CuKS3U (Cmcm), uniaxial strain ε = +0.5% along [001] by PBEsol+SOC => density of states within about 0.4 eV of the Fermi level 0.846 states/eV per atom, largest spin moment on one atom 1.632 μB, largest orbital moment on one atom, in size 2.256 μB
cobalt phosphoselenide (Pbca), chlorine-for-selenium substitution, in the growth regime where the defect forms most readily by r2SCAN with HSE06 band edges (remark: further charges may be stable) => formation energy with Fermi level at valence band top (charge +1) 0.64 eV, formation energy with Fermi level at valence band top (charge 0) 2.07 eV
BeMgSe2 (I-42d), beryllium-site vacancy by r2SCAN with HSE06 band edges => zero phonon line (electron capture at charge -1) 1.77 eV, relaxation energy (electron capture at charge -1) 0.45 eV, mean phonon energy (electron capture at charge -1) 39 meV, lower bound on the Huang Rhys factor (electron capture at charge -1) 11.7, classical barrier to nonradiative capture (electron capture at charge -1) 0.96 eV, emission peak if radiative (electron capture at charge -1) 1.32 eV
Ac2S6TiV (P2_1/c) by r2SCAN + spin-orbit coupling => magnetic anisotropy constant 0.012 MJ/m³
Ca2Ge3O8 (C2/m) by AMSET (on r2SCAN's bands) => mobility of electrons in the photodiode 122.5 cm²/(V s), mobility of holes in the photodiode 4.0 cm²/(V s)
MnIn2Zr2S6 (C2/m) by hybrid DFT (HSE06) => calculated band gap 1.03 eV
AuNa4Tl (Fmmm) by DFT (r2SCAN) => electrons per atom (filled shells, Au 5d) 9.8, band centre from the Fermi level (filled shells, Au 5d) -4.40 eV, electrons per atom (filled shells, Tl 6s) 1.6, band centre from the Fermi level (filled shells, Tl 6s) -6.30 eV, electrons per atom (filled shells, Tl 6p) 2.7, band centre from the Fermi level (filled shells, Tl 6p) -1.13 eV
Mg3Cd3S4Te2 (Pm), neutral Mg vacancy (site 1 of 3), 24-atom cell by hybrid DFT (HSE06) (remark: doubtful: the moment doesn't fit the electron count, so bands are partly filled on this k-mesh) => calculated widest gap near the Fermi level 1.631 eV, calculated gap between filled and empty levels 0.000 eV, net spin moment of the cell 1 μB, largest spin moment on one atom 0.435 μB
ScCl (R-3m) by r2SCAN+rVV10 => colour CIELAB (L*) 65, colour CIELAB (a*) -6, colour CIELAB (b*) 8, colour CIELAB (C*) 10
Mo3Co4Sn2 (P-3m1) by PET-OMat-S (machine-learned potential) => volume 14.5 Å³ per atom
CGeSiSn(100) surface (Pmm2), t_film = 9.0 Å by r2SCAN+SOC => work function 4.76 eV
K4Se8UY3 (R-3m) by r2SCAN+rVV10 => sizes of spin moments (with spin-orbit coupling, U) 2.54 μB, net spin moment (with spin-orbit coupling) 2.88 μB per formula unit
BN2Sm (R-3c) by DFT (r2SCAN) => volume 11.8 Å³ per atom
Mg2NiCr3S8 (R-3m) by DFT (r2SCAN) => plasma frequency 0.98 eV, rms Fermi velocity 2.10 ×10⁵ m/s, resistivity times mean free path 118 ×10⁻¹⁶ Ω m², lowest plasma frequency 0.83 eV, highest plasma frequency 1.21 eV, resistivity times mean free path along best axis 78.1 ×10⁻¹⁶ Ω m²
C2LaSc (C2/m) by r2SCAN+rVV10 => density 4.53 g/cm³, energy above competing phases 72 meV/atom, cohesive energy 6.36 eV/atom, states at Fermi level 0.34 per eV per atom
Cu3Ti-type Cu3Sn, (001)-plane biaxial strain: +0.8% by LDA (VWN) => density of states within about 0.2 eV of the Fermi level 0.266 states/eV per atom